First-principles data

CuPd$_5$Sc$_6$ (Immm, No. 71) by r²SCAN → spectral reflectance R(λ) at 450 nm 23 %, spectral reflectance R(λ) at 550 nm 40 %, spectral reflectance R(λ) at 633 nm 59 %, spectral reflectance R(λ) at 650 nm 61 %
Ge$_4$Na$_3$Pt$_4$ (I$\bar{4}$3m, No. 217) by r²SCAN → spectral reflectance R(λ) at 450 nm 47 %, spectral reflectance R(λ) at 550 nm 45 %, spectral reflectance R(λ) at 633 nm 42 %, spectral reflectance R(λ) at 650 nm 42 %